DFT results

According to HSE06, Sr3Ca5Te8 [#166] has a computed energy gap of 2.32 eV.
According to r2SCAN, Bi2Mo3O10(TeO3)2 [#15] has an avg. Bader charge (Bi) of 2.12 e, an avg. Bader charge (Mo) of 2.83 e, an avg. Bader charge (Te) of 2.43 e and an avg. Bader charge (O) of -1.10 e.
According to HSE06, a boron–magnesium defect pair (B_Si–Mg_Si) in beta-silicon nitride [#176] (remark: shallow levels aren't counted) has a lowest charge at which the defect is stable of -3 e.
At the r2SCAN+rVV10 level, Rb3VO3Se [R3c] shows an energy offset between the first and second valence bands of 0.00 eV.
At the r2SCAN level, Nb3WMo2 [#74] shows a mean atoms-in-molecules (AIM) basin volume for Nb of 14.8 Å^3, a mean atoms-in-molecules (AIM) basin volume for W of 19.7 Å^3 and a mean atoms-in-molecules (AIM) basin volume for Mo of 18.1 Å^3.
According to r2SCAN+rVV10, Sr2HgSb2 [Cmc21] has a volume of 33.1 Å^3/atom.
At the r2SCAN+rVV10 level, CsKBaCdBi2 [Pmc21] shows a size of the K NMR quadrupolar coupling CQ of 1.38 MHz, a K NQR frequency ν_NQR (highest line) of 0.724 MHz, a Ba-site Vzz of 3.62 ×10²¹ V/m², an asymmetry parameter of the electric field gradient at Ba of 0.22, a size of the Ba NMR quadrupolar coupling CQ of 20.7 MHz and a Ba NQR frequency ν_NQR (highest line) of 10.4 MHz.
According to r2SCAN+U shifted to the HSE06 gap, Cu2ScCrO4 [#164] has a no(589 nm) of 2.48 and a refractive index for 589 nm light polarised parallel to the c-axis of 2.25.
At the r2SCAN+rVV10 level, 1L MoTe2 in contact with Ag(111) shows an unrelaxed work of separation W_sep of 0.785 J m-2, a monolayer–substrate separation of 2.81 Å and a work function Φ of the contact of 4.30 eV.
At the r2SCAN level, Sc4Mg3Bi [#12] shows a net spin moment of 0.00 μB/atom.
At the r2SCAN+rVV10 level, Ba2N2Se [#15] shows a C11 of 75.9 GPa, a C12 of 38.8 GPa, a C13 of 29.9 GPa, a C22 of 68.1 GPa, a C23 of 20.7 GPa and a C33 of 81.6 GPa.
According to r2SCAN+rVV10, a neutral gallium vacancy defect in Ag2GaAlTe4 [#82] (at the Ga-rich extreme) has an energy of formation with atoms fixed at their unrelaxed positions of 3.25 eV.
At the r2SCAN level, HfAuB [#63] shows a plasma energy ħω_p of 4.40 eV, a √⟨v_F²⟩ of 6.90 ×10⁵ m/s, a ρ0λ product of 18.3 ×10⁻¹⁶ Ω m², a minimum plasma energy ħω_p of 2.21 eV, a maximum plasma energy ħω_p of 5.44 eV and a resistivity–mean free path product along the best axis of 11.7 ×10⁻¹⁶ Ω m².
According to r2SCAN, WAu3 [#194] has a density of 18.90 g/cm3, a mean distance to the closest neighbouring atom of 2.802 Å, a lattice parameter a of 5.895 Å, a c of 4.525 Å and an average nearest-neighbor distance at the 12-coordinate Au site of 2.894 Å.
At the r2SCAN level, ScPt7P2 [#139] shows a L* (CIELAB colour) of 79, a colour parameter a* of 2, a CIELAB b* (+ yellow, − blue) of 0.00 and a CIELAB chroma C* of 2.
According to r2SCAN+U, BaTbMn2O5 [P4/nmm] has a C11 of 334 GPa, a C12 of 88.9 GPa, a C13 of 58.4 GPa, a C33 of 172 GPa, a C44 of 58.0 GPa and a C66 of 60.2 GPa.